Simulation summary

1. orthorhombic CsTlWO4 (space group Pnma, No. 62): HSEsol volume of the conventional unit cell 606.8 Å³, number of formula units Z 4, volume per atom 21.67 Å³
2. zircon-type scandium phosphate: r2SCAN meta-GGA volume of the conventional unit cell (Z = 4) 251.5 Å³, volume per atom 10.48 Å³